Calculated properties

vdW-DF-C09 gives ordered Hg0.5Zn0.5Se0.5Te0.5 (space group R3m) a volume of the conventional unit cell (hexagonal axes) of 353.0 Å³, a number of atoms in the cell of 12 and a volume per atom of 29.42 Å³.
GGA-PBEsol predicts that Co3NiMn4 (space group Im-3m) has a unit cell volume (16 atoms) of 181.0 Å³ and a volume per atom of 11.31 Å³.
r²SCAN predicts that CaPdAuGa2 (space group P4/nmm) has a conventional cell volume of 193.2 Å³ and a number of formula units Z of 2.
r²SCAN gives Mn6Fe6Pt2CoNi (space group I4mm) a unit cell volume (32 atoms) of 426.6 Å³.
r²SCAN gives Chevrel-phase Mo3Se4 a unit cell volume (hexagonal axes, 42 atoms) of 934.1 Å³ and a volume per atom of 22.24 Å³.
PBE0 predicts that Ba23Sr6CuO30 (space group P1) has a cell volume (60 atoms) of 1212 Å³.
HSE gives InSi5 (space group P4/mmm) a unit cell volume (6 atoms) of 100.4 Å³.
r²SCAN predicts that KZn4As2P (space group P4/mmm) has a volume of the conventional unit cell (Z = 1) of 168.3 Å³ and a volume per atom of 21.04 Å³.